{"formula": "RuMnCrSb", "sg": "F-43m, cubic", "xc": "DFT (PBEsol)", "remark": "doubtful", "total magnetic moment [μB per formula unit]": 2.00}
{"formula": "AlPtTi", "sg": "P63/mmc, hexagonal", "xc": "r2SCAN meta-GGA", "total magnetic moment [μB per formula unit]": 0.00}
{"formula": "Fe2ScY5O2", "sg": "Amm2, orthorhombic", "xc": "r2SCAN meta-GGA", "remark": "another spin order may be lower", "net magnetic moment [μB/formula unit]": 2.07}
{"formula": "Co5Ta", "sg": "P-62m, hexagonal", "xc": "MS-B86bl", "remark": "another spin order may be lower", "net moment [μB/formula unit]": 5.31}
{"formula": "Pt2SiS4", "sg": "P4/nmm, tetragonal", "xc": "r²SCAN+rVV10", "net magnetic moment [μB per formula unit]": 0.00}
{"formula": "Lu3Co2Zn", "sg": "P4/mmm", "xc": "GAM", "remark": "another spin order may be lower", "magnetic moment [μB/formula unit]": 0.77}
{"formula": "Ge2As2S5", "sg": "P-3m1, trigonal", "xc": "r²SCAN+rVV10", "magnetic moment [μB/formula unit]": 0.00}
{"formula": "Cr3Al2O12", "sg": "R-3, rhombohedral", "xc": "r²SCANh", "magnetic moment per formula unit [μB]": 0.00}
{"formula": "NbOsLi2O6", "sg": "Pc, monoclinic", "xc": "r2SCAN meta-GGA", "total spin moment per formula unit [μB]": 0.00}
{"formula": "PtLu2", "sg": "Pnma, orthorhombic", "xc": "r2SCAN meta-GGA", "total spin moment per formula unit [μB]": 0.00}
{"formula": "CoNi2", "sg": "P-3m1", "xc": "r2SCAN meta-GGA", "total magnetization [μB per formula unit]": 3.30}
{"formula": "Sn2Cu3Ir2Hf4ScGe3", "sg": "C2, monoclinic", "xc": "r2SCAN meta-GGA", "magnetic moment per formula unit [μB]": 0.00}
{"formula": "K9V2P4F5", "sg": "I4mm", "xc": "r2SCAN meta-GGA", "remark": "the magnetic order is undecided", "magnetic moment [μB/formula unit]": 2.0}
{"formula": "VBiO4", "sg": "P21/c, monoclinic", "xc": "r2SCAN meta-GGA", "magnetic moment [μB per formula unit]": 0.00}
{"formula": "zinc-blende HgSe", "sg": "F-43m", "xc": "r²SCAN+rVV10", "magnetic moment [μB per formula unit]": 0.00}
{"formula": "AlPdBa", "sg": "P213, cubic", "xc": "r2SCAN meta-GGA", "magnetic moment [μB per formula unit]": 0.00}
{"formula": "IrCsS2", "sg": "P63/mmc, hexagonal", "xc": "r2SCAN meta-GGA", "net moment per formula unit [μB]": 0.00}
{"formula": "Pd2Gd2O7 pyrochlore", "xc": "r2SCAN meta-GGA", "magnetic moment [μB per formula unit]": 0.00}
{"formula": "Sr4NaSiS4", "sg": "Ccce, orthorhombic", "xc": "r2SCAN meta-GGA", "total magnetic moment [μB per formula unit]": 0.00}
{"formula": "Co4ThLa", "sg": "Pmmm, orthorhombic", "xc": "r2SCAN meta-GGA", "total magnetization [μB per formula unit]": 0.00}
{"formula": "Pd9NiAg2", "sg": "P4/mmm", "xc": "DFT (PBEsol)", "remark": "another spin order may be lower", "total magnetic moment [μB per formula unit]": 1.58}
{"formula": "CdGdCsTe3", "sg": "Cmcm, orthorhombic", "xc": "DFT (PBE)", "net magnetic moment [μB per formula unit]": 0.00}
{"formula": "SnAlBa", "sg": "P3m1, trigonal", "xc": "r2SCAN meta-GGA", "magnetic moment [μB/formula unit]": 0.00}
{"formula": "Pt2BaRb2Te4", "sg": "Immm, orthorhombic", "xc": "r²SCAN+rVV10", "magnetic moment [μB per formula unit]": 0.00}
{"formula": "MnHgMg2Te4", "sg": "P3m1, trigonal", "xc": "M08-SO", "remark": "not the ground state", "total magnetization per formula unit [μ_B]": 5.00}
{"formula": "hausmannite (Mn3O4)", "xc": "r²SCANh", "remark": "in its own antiferromagnetic order", "net magnetic moment [μB/formula unit]": 0.00}
{"formula": "Ti2SrO5", "sg": "Pmmn, orthorhombic", "xc": "r2SCAN meta-GGA", "total magnetic moment [μB/formula unit]": 0.00}
{"formula": "Ag3Cu2Li4", "sg": "P-1, triclinic", "xc": "r2SCAN meta-GGA", "total spin moment [μB/formula unit]": 0.00}
{"formula": "Y2CI", "sg": "P63/mmc, hexagonal", "xc": "DFT (PBE)", "total spin moment per formula unit [μB]": 0.00}
{"formula": "RuMnCl6", "sg": "C2, monoclinic", "xc": "r²SCAN+rVV10", "remark": "the magnetic order is undecided", "net moment per formula unit [μB]": 3.00}
{"formula": "Dy2CN2O2", "sg": "P-3m1, trigonal", "xc": "r2SCAN meta-GGA", "remark": "other calculations of this phase find no net moment", "total magnetic moment [μB/formula unit]": 10.00}
{"formula": "Al2CoNiO6", "sg": "R3, rhombohedral", "xc": "r²SCAN+U", "net magnetic moment [μB per formula unit]": 0.00}